{"compound": "Sc2Zn3Al", "space_group": "P63/mmc", "method": "r2SCAN meta-GGA", "permittivity at 633 nm (ε1)": -4.7, "permittivity at 633 nm (ε2)": 17}
{"compound": "ZnGaAl4", "space_group": "Cmcm", "method": "r2SCAN meta-GGA", "permittivity at 633 nm (ε1)": -42, "permittivity at 633 nm (ε2)": 26}